Simulation summary

Compound  Space group  Theory  Result
Sr2MgPuS5  Cmc2_1  DFT-r2SCAN  cell volume (Z = 4) 878.8 Å³; volume per atom 24.41 Å³
Cs3GaAs2  C2/c  DFT-r2SCAN  cell volume V 1095 Å³; number of formula units Z 4
Y3Cu2Al  P4/mmm  DFT-PBEsol  conventional cell volume (6 atoms) 125.9 Å³
K2ZnS2  Ibam  HSEsol  conventional cell volume 510.8 Å³; number of formula units Z 4
MnRh2Ga  Fm-3m  DFT (LDA)  conventional cell volume (Z = 4) 207.2 Å³
Sc2Ta3C4  C2/m  DFT-PBEsol  cell volume V 225.5 Å³; number of formula units Z 2
Li2AgTaTe4  P2/m  DFT-r2SCAN  unit cell volume 199.9 Å³; number of atoms in the cell 8; volume per atom 24.99 Å³
BaCrO3  I4/mcm  DFT-r2SCAN  cell volume V (Z = 4) 240.2 Å³
CsTbSe2  P6_3/mmc  DFT-PBE  unit cell volume 265.4 Å³; number of formula units Z 2
GdTa6Cl18  R-3  r2SCAN+rVV10  volume of the unit cell (hexagonal axes) 1874 Å³; number of atoms in the cell 75
CdSnO2  R3m  DFT-PBE  volume of the unit cell (hexagonal axes) 206.2 Å³; number of atoms in the cell 12
Ti  Fm-3m  DFT-r2SCAN  unit-cell volume (4 atoms) 69.44 Å³
TiNbFe4  P6_3mc  PET-OMat-S (machine-learned potential)  unit cell volume (Z = 2) 154.9 Å³
EuAlSi  P63/mmc  DFT-r2SCAN  cell volume (Z = 2) 137.0 Å³; volume per atom 22.84 Å³
Mg3SnSe4  Cmmm  TM  unit cell volume (Z = 2) 351.5 Å³
LaCuNb2O7Cl  P4/mmm  r2SCAN+U  cell volume V (Z = 1) 176.0 Å³; volume per atom 14.67 Å³